{"compound": "Mn1 Ni1 Pt1 Ta1", "space_group": "No. 47", "method": "r²SCAN", "shortest Ni–Pt distance [Å]": 2.66, "shortest Ta–Mn distance [Å]": 2.66}
{"compound": "Si5 Sr3", "space_group": "No. 63", "method": "r²SCAN", "NN Si–Si separation [Å]": 2.44, "shortest Sr–Si distance [Å]": 3.19}
{"compound": "Pt4 Sc3 Si4", "space_group": "No. 71", "method": "r²SCAN", "shortest Pt–Si distance [Å]": 2.37, "shortest Sc–Si distance [Å]": 2.82}
{"compound": "Cr1 Mo1 Ta1 W1", "space_group": "No. 216", "method": "r²SCAN", "shortest Ta–Cr distance [Å]": 2.70, "shortest Ta–Mo distance [Å]": 2.70, "shortest W–Mo distance [Å]": 2.70}
{"compound": "Sc15 Y1 Zr4", "space_group": "No. 123", "method": "r²SCAN", "shortest Sc–Zr distance [Å]": 3.18, "NN Sc–Sc separation [Å]": 3.19, "shortest Y–Sc distance [Å]": 3.31}
{"compound": "CuNiAuO4", "space_group": "Imma", "method": "r²SCAN+U", "shortest Cu–O distance [Å]": 2.01, "shortest Au–O distance [Å]": 2.02, "shortest Ni–O distance [Å]": 2.03}
{"compound": "Li2CuP2O7", "space_group": "C2/c", "method": "r²SCAN", "shortest P–O distance [Å]": 1.49, "shortest Li–O distance [Å]": 1.89, "shortest Cu–O distance [Å]": 1.93}
{"compound": "Cs2 F5 Ni1", "space_group": "No. 123", "method": "r²SCAN+U", "shortest Ni–F distance [Å]": 1.82, "shortest Cs–F distance [Å]": 3.08}